First-principles data

Formula	Symmetry	Theory	RPA cohesive energy [eV atom⁻¹]
tetragonal SrTiN<sub>2</sub>	P4/nmm, #129	the RPA on formation and cohesion (on r2SCAN's orbitals)	5.36